First-principles data

BaN6 in Fddd, #70 | DFT-r2SCAN | conventional cell volume 965.0 Å³ | number of atoms in the cell 56 | volume per atom 17.23 Å³